r2SCAN+U run on trigonal Na2UF6 (P-3, no. 147) finished: net spin moment = 0.0 Bohr magnetons per atom
r2SCAN+U run on monoclinic Sr2NbMoO6 (P21/c, no. 14) finished: Nb quadrupolar coupling magnitude = 4.31 MHz, maximum niobium nuclear quadrupole resonance (NQR) frequency = 0.680 MHz, electric field gradient Vzz at Mo = 0.52 ×10²¹ V/m², asymmetry parameter of the electric field gradient at Mo = 0.08, Mo quadrupolar coupling magnitude = 0.275 MHz, maximum molybdenum nuclear quadrupole resonance (NQR) frequency = 0.082 MHz
r2SCAN+U run on MnHfN2 (I41/amd) finished: B0 = 198 GPa
r2SCAN+U run on BaZnCoF6 (C2/c) finished: B/G = 3.11, longitudinal sound velocity vL = 4.59 km s⁻¹, transverse sound velocity = 2.18 km s⁻¹, Debye-averaged speed of sound = 2.45 km s⁻¹, Debye temp. = 292 K, κL,min = 0.80 W/(m K)
DFT (r2SCAN) run on ZnTa2O6 (Imm2) (remark: signs depend on the cell's orientation) finished: piezoelectric constant e15 = 4.91 C/m², piezoelectric constant e24 = 0.27 C/m², piezoelectric constant e31 = -0.28 C/m², piezoelectric constant e32 = -0.43 C/m², piezoelectric constant e33 = -0.06 C/m²
r2SCAN+rVV10 run on CsYbI3 (Pnma) finished: ΔE_hull = 18 meV atom⁻¹, cohesive energy = 3.25 eV atom⁻¹, ρ_calc = 5.17 g/cc, ΔEf with SOC = -1.734 eV atom⁻¹
r2SCAN with HSE06 band edges run on Be4B/ZnTe(110) (remark: this method failed its lab check) finished: Schottky barrier Φn = 0.63 eV, Schottky barrier Φp = 1.33 eV
hybrid DFT (HSE06) run on monoclinic MnCrF5 (C2/c, no. 15) finished: clamped-ion dielectric permittivity ε(∞) = 2.42, refractive index = 1.56, Δn = 0.083, sub-bandgap reflectance = 0.047, αel = 6.94 Å³ per formula unit
DFT (r2SCAN) run on LiSmSn2 (Cmcm) finished: reflectance trough wavelength = 460 nm, reflectivity at the bottom of the spectral dip = 49 %
DFT (r2SCAN) run on cubic Cd4Al6MoO16 (I-43m, no. 217) finished: stiffness coefficient c11 = 118 GPa, stiffness coefficient c12 = 79.7 GPa, stiffness coefficient c44 = 48.8 GPa
r2SCAN+rVV10 run on triclinic C12H9BrCl3NO (P-1, no. 2) finished: valence-band separation Ev1 − Ev2 = 0.01 eV
rev-vdW-DF2 run on tetragonal BaSr3Ni4Si4 (I4mm, no. 107) finished: atomic volume = 24 Å^3/atom